Simulation summary

MgIr2Ga2 [P4/mbm] | r2SCAN | ρλ along the worst axis 18.0 ×10⁻¹⁶ Ω m²
ZrRhZn₂ [#59] | r2SCAN | ρλ along the worst axis 16.9 ×10⁻¹⁶ Ω m²
MgTa4Ir5 [P4/mmm] | r2SCAN | ρλ along the worst axis 10.9 ×10⁻¹⁶ Ω m²
Y₄Rh₂Ga [#166] | r2SCAN | ρλ along the worst axis 19.8 ×10⁻¹⁶ Ω m²